DFT results

Ge2HfN4 (Cc) | DFT (PBEsol) | volume of the unit cell: 327.4 Å³ | number of atoms in the cell: 28
Cu2S (P43212) | DFT (r2SCAN) | unit-cell volume: 174.7 Å³ | number of atoms in the cell: 12
BeBr2 (Pbcm) | rev-vdW-DF2 | volume of the unit cell: 296.3 Å³ | number of atoms in the cell: 12
CoAl2 (P-3m1) | PET-OMat-S (machine-learned potential) | cell volume: 40.95 Å³ | number of atoms in the cell: 3 | volume per atom: 13.65 Å³
KGaSnSe4 (I222) | HSE06+D3 | unit cell volume (Z = 2): 404.6 Å³
GdIr4B (Cmmm) | DFT (r2SCAN) | conventional cell volume (24 atoms): 367.2 Å³
Hf4Te3SeH4I4 (R3m) | r2SCAN+D3(BJ) | volume of the conventional unit cell (hexagonal axes, 48 atoms): 1067 Å³ | volume per atom: 22.23 Å³
ScGaBN3 (Cm) | DFT (PBEsol) | volume of the conventional unit cell (12 atoms): 121.5 Å³
BaMg2Ge2 (I4/mmm) | r2SCAN+rVV10 | unit cell volume: 244.3 Å³ | number of atoms in the cell: 10
MgCu2O4 (I41/a) | r2SCAN+D3(BJ) | unit cell volume (28 atoms): 264.6 Å³
antiperovskite Sc3AlC (Pm-3m) | PET-OMat-S (machine-learned potential) | volume of the conventional unit cell: 91.81 Å³ | number of formula units Z: 1 | volume per atom: 18.36 Å³
CsMoSbO6 (Ima2) | DFT (r2SCAN) | cell volume V (36 atoms): 553.3 Å³ | volume per atom: 15.37 Å³
Ba2NiZn (R3m) | SevenNet-0 (machine-learned potential) | unit cell volume (hexagonal axes, 12 atoms): 429.0 Å³ | volume per atom: 35.75 Å³
Ni18Ge7Si2 (P-6m2) | DFT (r2SCAN) | volume of the conventional unit cell: 611.3 Å³ | number of atoms in the cell: 54
Zr2Co2Cu (Immm) | EAM (force field) (remark: doubtful: it relaxed to a cell whose proportions differ from the given one's by over 8%) | volume of the conventional unit cell: 153.1 Å³ | number of formula units Z: 2
Li2CdGeSe3Te (Cm) | DFT (r2SCAN) | unit cell volume: 416.8 Å³ | number of atoms in the cell: 16 | volume per atom: 26.05 Å³
HfWV2S8 (P2/m) | DFT (LDA) | unit cell volume (12 atoms): 203.2 Å³
Y2Pt6Al (C2/m) | SG4 | unit cell volume (Z = 2): 316.4 Å³ | volume per atom: 17.58 Å³
Ga7AlAs8 (F-43m) | r2SCAN+rVV10 | unit cell volume: 1442 Å³ | number of formula units Z: 4 | volume per atom: 22.53 Å³
YV5Co3 (R-3m) | DFT (r2SCAN) | unit cell volume (hexagonal axes, Z = 6): 792.2 Å³ | volume per atom: 14.67 Å³
Au2SnSeS2 (Cmc21) | HSE06+D3 | volume of the unit cell (24 atoms): 593.0 Å³ | volume per atom: 24.71 Å³
CdZrIrNi (F-43m) | SevenNet-l3i5 (machine-learned potential) | volume of the conventional unit cell (Z = 4): 269.7 Å³ | volume per atom: 16.86 Å³
AlPd2Ga (Cmcm) | PET-OMat-S (machine-learned potential) | volume of the conventional unit cell: 237.1 Å³ | number of formula units Z: 4
BeCdZn2Te4 (R3m) | DFT (PBEsol) | unit cell volume (hexagonal axes): 669.7 Å³ | number of atoms in the cell: 24 | volume per atom: 27.90 Å³